We ran GGA-PBEsol on CsZnBiBr6 [P312] (remark: without LO-TO splitting) and found that its maximum zone-center phonon frequency (no LO-TO splitting) is 171 cm^-1. When amorphous Si83Mg17 oxynitride with 67% N is calculated with r²SCAN+rVV10 (remark: a learned potential made the glass), the volumetric mass density is 2.87 g/cc. We ran Stillinger-Weber (force field) on Cd4SSeTe2 [P-42m] and found that its softest optical mode frequency at q = 0 (negative if unstable) is 78.52 cm^-1. We ran G0W0+BSE on Li2SnF6 (lithium hexafluorostannate) [P321] and found that its Eb^exc of the direct-exciton ground state is 2.655 eV, its E_opt (first bright exciton) is 8.225 eV and its index of refraction n at a wavelength of 589 nm accounting for electron-hole attraction is 1.420. We ran r²SCAN+rVV10 on Pu(HPO3)2 [P-3m1] and found that its formation energy relative to the convex hull is 88 meV per atom, its cohesion energy is 5.18 eV per atom, its crystal density is 4.55 g/cc and its formation energy E_f calculated with spin–orbit coupling (SOC) is -2.237 eV per atom. We ran HSE on GaB4AsP3Sb [P1] and found that its average distance d_avg from As to the 3 nearest atoms is 2.087 Å. We ran r²SCAN on SrMg2Ni2 [I4/mmm] and found that its Sr-site Vzz is 4.49 ×10²¹ V/m², its ηQ(Sr) is 0.00, its magnitude of the Sr quadrupole coupling constant is 33.1 MHz, its maximum strontium nuclear quadrupole resonance (NQR) frequency is 5.51 MHz, its Mg-site Vzz is 0.27 ×10²¹ V/m² and its ηQ(Mg) is 0.00. When Ba5Sb2O10 [Cmc21] is calculated with r²SCAN, the mean atomic volume is 17.1 Å³/atom. We ran r²SCAN on SrYNi2P2 [P63/mmc] and found that its incompressibility is 104 GPa. When ZrTe3(001)/Ta2Ni(101) is calculated with r²SCAN+rVV10, the interface separation energy is 2.65 J/m^2, the shortest film–substrate distance is 2.40 Å and the contact potential difference is 0.33 eV. When K2MgZr2S6 [C2/m] is calculated with HSE, the computed band gap Eg is 2.48 eV. We ran r²SCAN on La4Cu3MoO12 [P21/m] and found that its computed minimum vertical gap between the valence and conduction bands is 0.94 eV. When SrSnN2 [R-3m] is calculated with r²SCAN+rVV10, the mean atomic volume is 14.3 Å³/atom. We ran r²SCAN+SOC on holes in Zr2RuPtSb2 [I-42d] (remark: The undoped crystal's own electrons and holes change the coefficient by 10 μV/K or more up to 10¹⁸ per cm³ at 900 K, and the second set's often at heavier doping and lower temperature too. Those values hang on the gap, and on giving electrons and holes the same relaxation time. HSE06 gives these bands a gap of 1.59 eV) and found that its S (900 K, doping 1e+18 cm⁻³) is 776 μV/K, its S (900 K, doping 1e+19 cm⁻³) is 594 μV/K, its S (900 K, doping 1e+20 cm⁻³) is 398 μV/K and its S (900 K, doping 1e+21 cm⁻³) is 213 μV/K. We ran r²SCAN with HSE06 band edges on the point defect P_Ga in Ga5P3Se3 [Pmm2] (Wyckoff 1a (0, 0, 0), at the chemical potential limit that most favors the defect) (remark: further charges may be stable) and found that its formation energy (charge 0, Fermi level at VBM) is 2.08 eV, its formation energy (charge -1, Fermi level at VBM) is 3.23 eV and its formation energy (charge -2, Fermi level at VBM) is 4.81 eV. We ran r²SCAN on ZnGeN2 [R-3m] and found that its conduction-band effective mass is 0.36 m_0. We ran r²SCAN+rVV10 on CaLa2SbN [P4/mmm] and found that its CIELAB lightness is 46, its CIELAB a* is 14, its b* is -22 and its C* value in CIELAB color space is 26. We ran r²SCAN+rVV10 on C6H4Cl4GaNSTe [P-1] and found that its formation energy relative to the convex hull is 239 meV per atom, its cohesion energy is 4.45 eV per atom, its crystal density is 2.51 g/cc and its formation energy E_f calculated with spin–orbit coupling (SOC) is -0.326 eV per atom. We ran r²SCAN on Cu8Si [I4/mmm] and found that its incompressibility is 166 GPa. When ordered W0.625Mo0.375 [P-4m2] is calculated with HSE, the heat of formation is 0.15 eV per atom. When Sc2IrPt [Fm-3m] is calculated with r²SCAN, the unscreened plasma energy of the conduction electrons is 6.51 eV, the energy of the lowest-lying plasmon is 12.15 eV, the −ε1/ε2 at 633 nm is 1.1, the solar energy absorption of an opaque layer is 35 %, the luminous transmittance of a 10 nm thick film is 55 % and the average interband contribution to Im(ε) in the 800–2500 nm range is 28. We ran r²SCAN+rVV10 on Cu3Au(111)/PtS2(0001) (remark: this method failed a lab check: work of separation) and found that its interface separation energy is 1.15 J/m^2. When SrBiSb [Cmcm] is calculated with r²SCAN+rVV10, the ε′(633 nm) is -3.1 and the ε2 at 633 nm is 12. When La2HfO5 [Pnma] is calculated with HSE, the optical dielectric constant is 3.67, the real part of the refractive index is 1.92, the birefringence is 0.025, the R (below Eg) is 0.099 and the electronic contribution to the polarizability is 14.8 Å³ per formula unit.